Computed values

formula  symmetry  method  result
Pb3Ge2Sn  Imm2  DFT (r2SCAN)  lowest optical phonon at the zone centre (negative if imaginary) 13.93 cm⁻¹
orthorhombic Na2EuMgSb2  Pmc21  r2SCAN+rVV10  sizes of spin moments (with spin-orbit coupling, Eu) 6.86 μB; net spin moment (with spin-orbit coupling) 6.98 μB per formula unit